Calculated properties

With PET-OMAD-S (machine-learned potential), we obtain for VTa (Cmmm) a volume of the conventional unit cell (4 atoms) of 61.80 Å³ and a volume per atom of 15.45 Å³.
Calculations on Fr2RbBiF6 (Fm-3m) with PET-MAD-S 1.6 (machine-learned potential) yield a volume of the conventional unit cell of 960.9 Å³ and a number of atoms in the cell of 40.
With r2SCAN+rVV10, we obtain for Na₂TlAlTe₄ (I-42m, no. 121) a volume of the conventional unit cell (Z = 2) of 480.3 Å³ and a volume per atom of 30.02 Å³.
Calculations on Mn₂FeMoO₆ (P1, no. 1) with r2SCAN+U yield a volume of the conventional unit cell of 110.3 Å³ and a number of atoms in the cell of 10.
Calculations on K₃Lu₃SeS₅ (P31m, no. 157) with CAM-B3LYP yield a volume of the conventional unit cell of 312.9 Å³ and a number of atoms in the cell of 12.
With DFT-r2SCAN, we obtain for Mg₃Cu₂Zn₂P₄ (P-3m1, no. 164) a volume of the conventional unit cell of 179.0 Å³ and a number of formula units Z of 1.
With r2SCAN+rVV10, we obtain for SrVO₃F (P-62c, no. 190) a volume of the conventional unit cell of 506.2 Å³, a number of formula units Z of 6 and a volume per atom of 14.06 Å³.
Calculations on TlBaLaCuO₅ (C2, no. 5) with DFT-r2SCAN yield a volume of the conventional unit cell of 538.6 Å³, a number of formula units Z of 4 and a volume per atom of 14.96 Å³.
Calculations on BeB₂C₂ (Pmmn, no. 59) with DFT-r2SCAN yield a volume of the conventional unit cell (20 atoms) of 155.6 Å³.
With DFT-r2SCAN, we obtain for LuPtSn (P-62m) a volume of the conventional unit cell (9 atoms) of 187.8 Å³ and a volume per atom of 20.87 Å³.
With DFT-PBEsol, we obtain for ZrPt₂Cu (I4/mmm, no. 139) a volume of the conventional unit cell of 122.9 Å³ and a number of formula units Z of 2.
With PET-OMAD-S (machine-learned potential), we obtain for CrVO4-type InPO4 (Cmcm) a volume of the conventional unit cell of 293.8 Å³, a number of atoms in the cell of 24 and a volume per atom of 12.24 Å³.
With DFT-PBEsol, we obtain for Zn₃CdSe₈ (R-3, no. 148) a volume of the conventional unit cell (hexagonal axes) of 761.8 Å³ and a number of formula units Z of 3.
With r2SCANh, we obtain for TiV₂MoO₁₀ (P2₁, no. 4) a volume of the conventional unit cell of 425.9 Å³ and a number of atoms in the cell of 28.
Calculations on W₂Mo₂Se₇Te (Cm, no. 8) with GFN1-xTB (tight binding) (remark: doubtful: it relaxed to a cell whose proportions differ from the given one's by over 8%) yield a volume of the conventional unit cell of 463.4 Å³, a number of formula units Z of 2 and a volume per atom of 19.31 Å³.
Calculations on AgHgBr6 (P-1) with r2SCAN+rVV10 yield a volume of the conventional unit cell (8 atoms) of 252.9 Å³.
Calculations on MnO2 (Fm-3m) with DFT-PBE yield a volume of the conventional unit cell of 109.2 Å³ and a number of formula units Z of 4.
Calculations on SrPbHf2O6 (I-42m) with DFT-PBEsol yield a volume of the conventional unit cell of 270.9 Å³ and a number of atoms in the cell of 20.
Calculations on CdZnSb₃I (Cc, no. 9) with DFT (LDA) yield a volume of the conventional unit cell (Z = 4) of 708.2 Å³.
With r2SCAN+U, we obtain for Li₂NiFe₂O₅ (P-1, no. 2) a volume of the conventional unit cell (20 atoms) of 181.6 Å³ and a volume per atom of 9.080 Å³.
Calculations on τ-manganese aluminum with DFT (LDA) yield a volume of the conventional unit cell of 24.57 Å³ and a number of atoms in the cell of 2.
Calculations on FeCo₅Ga₄ (P4/mmm, no. 123) with DFT-r2SCAN yield a volume of the conventional unit cell of 116.4 Å³ and a number of atoms in the cell of 10.
With DFT-r2SCAN, we obtain for PrZrN2 (R-3m) a volume of the conventional unit cell (hexagonal axes, Z = 3) of 172.7 Å³ and a volume per atom of 14.39 Å³.
Calculations on Pd₄GaAl₄ (P-4c2, no. 116) with DFT-r2SCAN yield a volume of the conventional unit cell (Z = 4) of 598.7 Å³ and a volume per atom of 16.63 Å³.
Calculations on Na₂FBr (R-3m, no. 166) with DFT-PBE yield a volume of the conventional unit cell (hexagonal axes) of 242.6 Å³ and a number of atoms in the cell of 12.
With DFT-PBE, we obtain for Mg₂SnZn₃S₃Se₃ (P31m, no. 157) a volume of the conventional unit cell of 296.7 Å³, a number of formula units Z of 1 and a volume per atom of 24.73 Å³.
With DFT-r2SCAN, we obtain for B2 YIr (Pm-3m) a volume of the conventional unit cell of 39.86 Å³, a number of formula units Z of 1 and a volume per atom of 19.93 Å³.
With DFT-r2SCAN, we obtain for SmCo₂P₂ (I4/mmm, no. 139) a volume of the conventional unit cell of 142.5 Å³, a number of atoms in the cell of 10 and a volume per atom of 14.25 Å³.
Calculations on KVO₃ (potassium metavanadate) (Pbcm, no. 57) with r2SCAN+rVV10 yield a volume of the conventional unit cell (20 atoms) of 303.8 Å³ and a volume per atom of 15.19 Å³.
Calculations on Al₂MnWO₈ (Cmmm, no. 65) with DFT-PBEsol yield a volume of the conventional unit cell (24 atoms) of 230.4 Å³ and a volume per atom of 9.601 Å³.
With DFT-r2SCAN, we obtain for VRh6Ir (P4/mmm) a volume of the conventional unit cell (8 atoms) of 109.3 Å³ and a volume per atom of 13.66 Å³.
Calculations on RbLi₄La (P6/mmm, no. 191) with PET-OMat-S (machine-learned potential) yield a volume of the conventional unit cell (6 atoms) of 215.2 Å³.